Simulation summary

[r²SCAN] BaNi10P6 (Cmce): unit-cell volume = 896.9 Å³, number of atoms in the cell = 68